crystal	space group	functional	ΔE$_{coh}$ (DMC − DFT) [eV per atom]
ye'elimite (calcium sulfoaluminate)	I$\bar{4}$3m, No. 217	diffusion Monte Carlo on cohesion (with LDA's fixed nodes, against r2SCAN)	-0.09